Q: What does RPBE give for a (10-10)-oriented surface of hexagonal hafnium lead boride (Hf<sub>5</sub>Pb<sub>3</sub>B) (P6<sub>3</sub>/mcm, No. 193)?
A: The ΔE<sub>ads</sub> of undissociated H<sub>2</sub>O at the RPBE level is -0.56 eV.